Simulation summary

r2SCAN gives Mg2CdO3 (P-3m1, no. 164) a frequency of the highest polar LO mode of 647 cm-1.
optB86b-vdW predicts that NiCrSb2 (P63/mmc, no. 194) (lattice fixed to that of NiWSb2) has a magnetic moment per atom of 0.69 μ_B/atom.
r2SCAN+rVV10 gives Tl2HgCl3F (Immm, no. 71) a cell volume per atom of 26.8 A^3/atom.
r2SCAN gives AcMg2Pt (Cmcm, no. 63) a cell volume per atom of 24.9 A^3/atom.
r2SCAN+rVV10 gives NaTl2NpCl6 (C2/m, no. 12) a theoretical VBM–CBM gap of 1.78 eV.
PBEsol gives As_Te (site 1 of 2) in Y4SiGeTe2 (P2/m, no. 10) (1-in-8 replacement) a density of states N(E) averaged over approximately E_F ± 0.4 eV of 0.353 states/eV per atom.
HSE06 predicts that CdZr2Au3 (P4/mmm) has a formation enthalpy of -0.44 eV/atom.
MACE-MPA-0 (machine-learned potential) predicts that AgAlSiSe4 (I-4, no. 82) has a lowest optical-branch frequency at the BZ center (negative for an imaginary mode) of 44.50 cm-1.